Computed values

formula; symmetry; system; functional; result
trigonal Sc2Zr3N4; P-3m1; -; PBEsol; density of states within about 0.4 eV of the Fermi energy 0.386 states/eV per atom
BaSr3Ti4O12; I4mm; electrons; HSE06 + SOC; "thermopower at 900 K for a doping level of 1e+18 cm⁻³ -694 uV/K; thermopower at 900 K for a doping level of 1e+19 cm⁻³ -497 uV/K; thermopower at 900 K for a doping level of 1e+20 cm⁻³ -306 uV/K; thermopower at 900 K for a doping level of 1e+21 cm⁻³ -152 uV/K"
Sn(NH3)ICl; P1; -; the Wannier-Mott model (on r2SCAN's masses and permittivity); "Wannier-Mott exciton binding energy 0.316 eV; Wannier-Mott exciton radius 5.5 Å"
SrMnSbF; P4/nmm; -; r²SCAN; "percent change in lattice parameter a per 1% change in volume 0.27; relative change in cell parameter c (%) for a relative volume change of 1% 0.46"